Task: estimate the mBEEF result for HgSc4Sb4S in #160.
Answer: cell volume (hexagonal axes) 1045 Å³, number of formula units Z 3 and volume per atom 34.85 Å³

Q: What does rigid-ion Morse (force field) give for Li2SnO3 (lithium metastannate) in #36?
A: The cell volume (24 atoms) is 285.2 Å³ and the volume per atom is 11.88 Å³.